{"formula": "CuOPPd", "sg": "P4/nmm", "xc": "HSE06", "lowest optical phonon at the zone centre (negative if imaginary) [cm⁻¹]": 26.21}
{"formula": "CaLaRu₂Sn₂", "sg": "P4mm", "case": "(001) biaxial strain, ε = +3%", "xc": "GGA-PBEsol", "lowest optical phonon at the zone centre (negative if imaginary) [cm⁻¹]": 71.91}
{"formula": "OV₂", "sg": "P-3m1", "xc": "HSE06", "lowest optical phonon at the zone centre (negative if imaginary) [cm⁻¹]": 46.46}
{"formula": "Al₂MgS₄", "sg": "P-42m", "xc": "LDA", "lowest optical phonon at the zone centre (negative if imaginary) [cm⁻¹]": 126.1}